Calculated properties

## orthorhombic Al3In2NAs4 [Imm2, #44]
PBEsol results
cell volume V: 434.4 Å³
number of atoms in the cell: 20

## tetragonal ScB4N5 [I-4, #82]
r2SCAN results
cell volume V: 143.7 Å³
number of formula units Z: 2

## rhombohedral Ag2CaSnCl6 [R3, #146]
r2SCAN results
cell volume V (hexagonal axes, 30 atoms): 796.6 Å³

## orthorhombic Ca3Al2N4 [Pnna, #52]
r2SCAN results
cell volume V (36 atoms): 494.3 Å³